{"compound": "Th₄CmO₁₀", "space_group": "I4/mmm", "method": "r2SCAN", "nearest neighbours (Cm–O) [Å]": 2.38, "nearest neighbours (Th–O) [Å]": 2.41}